r2SCAN gives InGa2N3 (space group Cmc21) (at 600 K) an a-axis lattice thermal conductivity of 26 W/(m K), a lattice contribution to the b-axis thermal conductivity of 28 W/(m K) and a phonon thermal conductivity parallel to c of 29 W/(m K). r²SCAN+rVV10 gives BaN (space group C2/m) (at 300 K) an a-axis lattice thermal conductivity of 1.9 W/(m K), a lattice contribution to the b-axis thermal conductivity of 3.1 W/(m K) and a phonon thermal conductivity parallel to c of 2.1 W/(m K). r2SCAN predicts that LiSr2CoN2 (space group P42/mnm) (at 600 K) has an a-axis lattice thermal conductivity of 4.8 W/(m K), a lattice contribution to the b-axis thermal conductivity of 4.8 W/(m K) and a phonon thermal conductivity parallel to c of 3.1 W/(m K). r2SCAN predicts that Ba2TmRuO6 (space group Fm-3m) (at 300 K) has a lattice contribution to the thermal conductivity of 7.7 W/(m K), a lattice thermal conductivity without isotope scattering of 7.8 W/(m K), a lattice thermal conductivity of a polycrystal with 100 nm grains of 5.4 W/(m K), a lattice heat diffusivity of 3.2 mm²/s, an isochoric heat capacity per unit volume of 2.40 MJ/(m³ K) and an anharmonic linewidth/frequency (heat-capacity-weighted, %) of 1.5.